compound	symmetry	case	theory	remark	result
CsGeAsCl6	P312	-	r2SCAN+rVV10	-	E_f -1.18 eV/atom
a-Zn–Ga–O (24.2 at.% Zn, 20.6 at.% Ga and 55.2 at.% O)	-	-	r²SCAN	a learned potential made the glass	static relative permittivity 11.451
SnSiP3	Pnma	holes	HSE06+SOC	-	peak τ-scaled power factor σS²/τ at 300 K 0.0044 ×10¹⁰ W/(m K² s)
KAlF4	P4/mbm	-	r²SCAN	has imaginary modes; without LO-TO splitting	maximum zone-center phonon frequency (no LO-TO splitting) 665 cm⁻¹
YZrRh	Pmmn	-	r²SCAN	-	optical dielectric constant (real part, 633 nm) -4.3; Im(ε) at 633 nm 19
C15H10Cl2O	P-1	-	r2SCAN+rVV10	-	energy offset between the first and second valence bands 0.02 eV
rutile SnO2	P42/mnm	defect pair of a zinc atom occupying a tin lattice site and a zinc atom occupying a tin lattice site	r²SCAN	the host may rearrange around Zn_Sn–Zn_Sn(-2)	association energy for Zn(Sn)^1- + Zn(Sn)^1- -> (Zn(Sn)-Zn(Sn))^2- (positive means attraction) 0.19 eV
Bi2ZnMnO6	R3	-	r2SCAN+U	-	theoretical E_g (direct) 1.81 eV; theoretical band gap including spin-orbit coupling 1.61 eV